Computed values

compound; symmetry; functional; result
YMg5Pd2 intermetallic; Immm, No. 71; DFT (r2SCAN); E_f -0.43 eV/atom
SmPdAl; Pnma; DFT (r2SCAN); "shear elastic modulus 32 GPa; Young's modulus of elasticity 85 GPa"